Computed values

Formula, Symmetry, Functional, Occupation n_5d per Ta atom, Centre of gravity of the occupied Ta 5d states with respect to the Fermi energy [eV], Occupation n_3d per Mn atom, Centre of gravity of the occupied Mn 3d states with respect to the Fermi energy [eV], Occupation n_3d per Fe atom, Centre of gravity of the occupied Fe 3d states with respect to the Fermi energy [eV]
Ta2MnFe3 intermetallic, P6_3/mmc, r2SCAN meta-GGA, 4.1, -2.48, 5.8, -2.56, 6.7, -2.75